Computed values

* RhScGe (Pnma): r2SCAN meta-GGA 11 component of the elastic stiffness tensor in Voigt notation 210 GPa, 12 component of the elastic stiffness tensor in Voigt notation 81.4 GPa, 13 component of the elastic stiffness tensor in Voigt notation 103 GPa, 22 component of the elastic stiffness tensor in Voigt notation 235 GPa, 23 component of the elastic stiffness tensor in Voigt notation 142 GPa, 33 component of the elastic stiffness tensor in Voigt notation 239 GPa
* BaCo2P2O8 (R-3): r²SCAN+U percentage change in lattice constant a for a volume change of 1% 0.13, Δc/c0 in percent at a ΔV/V0 of 1% 0.75